1. Cs3SO4F [P-43m]: HSE06+BSE exciton binding energy (lowest direct state) 1.216 eV, refractive index at 589 nm including excitonic effects 1.629
2. MnCsN2 [Cmce]: r2SCAN bulk modulus K 38 GPa
3. amorphous Ni63Si28Cu9: r2SCAN (remark: a learned potential made the glass) gravimetric density 7.639 g/cm3, mean coordination number 11.983, average bond length 2.478 Å, ΔE_form -0.332 eV per atom
4. Ga2LaGe [P4/mmm]: r2SCAN interband imaginary permittivity ε″ at 0.5 eV 88, interband imaginary permittivity ε″ at 0.75 eV 65, interband imaginary permittivity ε″ at 1 eV 38, interband imaginary permittivity ε″ at 1.25 eV 33, interband imaginary permittivity ε″ at 1.5 eV 28, interband imaginary permittivity ε″ at 2 eV 26
5. PtTa [P4/mmm]: PBEsol frequency of the lowest Γ-point optical mode (negative values denote imaginary frequencies) 119.2 1/cm
6. Pd2NiCa [P4/mmm]: PBEsol magnetization M 0.18 μ_B/atom
7. BiTl5S4 [C2/m]: r2SCAN shifted to the HSE06 gap + spin-orbit coupling calculated blueshift of the absorption onset from the bandgap 0.29 eV, absorption threshold for vertical transitions at α = 10 μm⁻¹ 1.71 eV, 589 nm absorption coefficient due to k-conserving transitions 25 per μm, ideal solar cell efficiency η (thickness L = 0.5 μm, direct absorption) 18.5 %
8. Pt3Pd9Sr [C2/m]: r2SCAN N(EF) 1.16 per eV per atom
9. Sc4Y5 [Fmmm]: r2SCAN Curie temp. 535 K, T_ord (mean field) 743 K, Curie–Weiss θ 742 K, bandwidth of spin-wave excitations 1220 meV
10. InMg16Ba2 [R3m]: r2SCAN average Bader charge of Ba 1.06 e, average Bader charge of In -2.13 e
11. V3Rh3Co2 [Immm]: PET-OMat-S (machine-learned potential) frequency of the lowest Γ-point optical mode (negative values denote imaginary frequencies) 75.96 1/cm
12. HfSnO4 [Cmmm], interstitial O: r2SCAN with HSE06 band edges (remark: further charges may be stable) zero-phonon line for hole capture in charge state -2 2.35 eV, classical activation barrier to radiationless hole capture at a centre of charge -2 0.14 eV
13. SrLaNb2O6 [I-42m]: MACE-MPA-0 (machine-learned potential) frequency of the lowest Γ-point optical mode (negative values denote imaginary frequencies) -76.19 1/cm
14. AuCu3Y4 [Pmm2]: r2SCAN V/N 22.2 Å³ per atom
15. 1T-platinum disulfide, sulfur-site oxygen, at the defect's most favorable μ limit: r2SCAN+rVV10 with HSE06 band edges defect formation energy of the 0 charge state for EF at the valence band edge 1.26 eV, defect formation energy of the -1 charge state for EF at the valence band edge 2.67 eV, defect formation energy of the -2 charge state for EF at the valence band edge 4.27 eV
16. TaSr3As3O [Pnma], 600 K: r2SCAN+rVV10 third-order force as a percentage of the second-order force for classical thermal displacements 24, 4ph percentage of the scattering rate of heat-carrying modes 10, percentage contribution of tunneling to thermal conductivity 11